Calculated properties

LDA predicts that an isolated sheet of Janus PtSSe (No. 156) (3 layers) (remark: doubtful) has a surface electron affinity of 5.8 eV.

HSE06@PBE predicts that a (001) thin film of SiO$_{2}$ (about 9 Å thick) has an electron affinity of 3.6 eV.

optB88-vdW predicts that the (100) surface of GeSi2 (C2/m) (17.5 Å film, hydrogen-capped) has a surface electron affinity of 3.9 eV.

PBE predicts that a (0001) slab of 4H-Ge (No. 194) (13.1 Å film, hydrogen-capped) has a surface electron affinity of 4.1 eV.